Simulation summary

beta-Mn2V2O7 in C2/m | r²SCAN+U | effective density of valence states at 300 K: 1.3e+20 per cm³ | distance to the next valence band of its spin: 0.19 eV | distance to the valence top of the other spin: 1.80 eV
C$_{22}$H$_{22}$N$_{4}$NiO$_{4}$ in P$\bar{1}$, #2 | r²SCAN+rVV10 | effective density of valence states at 300 K: 6.9e+20 per cm³ | distance to the next valence band of its spin: 0.37 eV | distance to the valence top of the other spin: 0.34 eV